DFT results

Formula & Symmetry & Case & Theory & Result \\
\hline
Ni$_2$Co$_3$Pd & No. 187 & (11-20)-plane biaxial strain: -0.5% & PBEsol+DMFT & γ 152.88 mJ/(mol K²) \\
Mg$_2$FeRuO$_6$ & No. 146 & - & r²SCAN+U & C$_V$ at 50 K 12 J/(mol K); C$_V$ at 100 K 55 J/(mol K); C$_V$ at 200 K 139 J/(mol K); C$_V$ at 298 K 185 J/(mol K); C$_V$ at 600 K 230 J/(mol K); C$_V$ at 1000 K 242 J/(mol K) \\
Ti$_2$GeN & No. 194 & element: Ge & a learned potential, harmonic, on a structure that the potential relaxed and DFT didn't & upper-to-lower edge frequency ratio of the lowest phonon band gap (machine-learning potential, 1 if no gap) 1.04; MLIP zero-point energy E$_{ZPE}$ 58.8 meV per atom; MLIP vibrational entropy S$_{vib}$ at 298 K 82.8 J/(mol K); average vibrational frequency of Ge from a machine-learning potential 164 1/cm; rms displacement of Ge along one axis at 298 K from a machine-learned potential 0.075 Å \\
BaSrMgAg & No. 216 & - & r2SCAN meta-GGA & energy above the hull (EAH) 107 meV per atom; atomization energy per atom 2.18 eV atom⁻¹; electronic DOS g(E$_F$) 0.91 per eV per atom; Sommerfeld constant without mass enhancement 8.60 mJ/(mol K²); volumetric mass density 4.18 g/cc \\